First-principles data

We ran r2SCAN+U on Cu2MgHfO4 [#58] and found that its volume of the unit cell is 200.3 Å³ and its number of atoms in the cell is 16.
We ran r2SCAN meta-GGA on PbSb2F12 [#147] and found that its volume of the unit cell is 242.6 Å³ and its number of formula units Z is 1.
When Na2LaBiTe4 [#10] is calculated with MS2, the volume of the unit cell is 265.2 Å³ and the number of atoms in the cell is 8.
When KBaBi [#189] is calculated with r2SCAN+rVV10, the volume of the unit cell (Z = 3) is 377.8 Å³.